When B2NAs (P-4m2) (+2% biaxial strain in the (001) plane, other dimensions held) is calculated with DFT-r2SCAN, the ΔE vs. the undeformed cell is 10.99 meV/atom and the average in-plane stress (σxx + σyy)/2 (tensile > 0) is 9.114 GPa.